Computed values

| crystal | space group | method | result |
|---|---|---|---|
| jervisite (NaScSi₂O₆) | - | DFT-r2SCAN | volume of the conventional unit cell (40 atoms) 456.0 Å³ |
| Sr₃GeO₅ | I4cm, No. 108 | DFT-HSE06 | unit cell volume 535.7 Å³; number of formula units Z 4; volume per atom 14.88 Å³ |
| Fe₃TlO₄ | I4/m, No. 87 | PBE+U | unit cell volume 450.9 Å³; number of atoms in the cell 32 |
| CoAgAl₂ | P4/mmm, No. 123 | MACE-MPA-0 (machine-learned potential) | unit cell volume (4 atoms) 55.20 Å³ |
| La₈Sb₃PTe₄ | R-3m, No. 166 | r2SCAN+rVV10 | unit cell volume (hexagonal axes, 48 atoms) 1604 Å³; volume per atom 33.42 Å³ |
| SrNiSb2O6 | R3 | DFT-PBEsol | volume of the unit cell (hexagonal axes) 421.0 Å³; number of atoms in the cell 30 |
| Fr₄Pd | Cmcm, No. 63 | r2SCAN+rVV10 | unit cell volume (20 atoms) 1540 Å³ |
| ZrTaC | R3m, No. 160 | DFT-PBEsol | unit cell volume (hexagonal axes) 135.7 Å³; number of atoms in the cell 9 |